At the r²SCAN level, triclinic Al6Ga2Co (P-1, no. 2) shows a density of 4.12 g/cm^3, a decomposition energy ΔE_d (compound minus competing phases) of 117 meV/atom, a cohesion energy of 3.61 eV per atom and a density of states at the Fermi energy of 0.33 per eV per atom. According to r²SCAN, tetragonal Ru5W2SiB2 (P4/mbm, no. 127) has a shear modulus of elasticity of 190 GPa, a Young's modulus (Y) of 478 GPa, a negative ratio of transverse to axial strain of 0.26, a density of 12.6 g/cm^3, a bulk modulus (K) of 332 GPa and an elastic anisotropy index Aᵁ of 0.09. According to r²SCAN, the (11-1) surface of monoclinic CuCaBaO3 (C2/m, no. 12) (outermost layer Ba, subsurface O) has a surface energy per unit area of 0.81 J/m^2. At the r2SCAN+U level, KNaPu2Br8 (P2/m) shows a size of the Na NMR quadrupolar coupling C_Q of 1.96 MHz and a highest pure quadrupole resonance frequency of sodium of 1.00 MHz.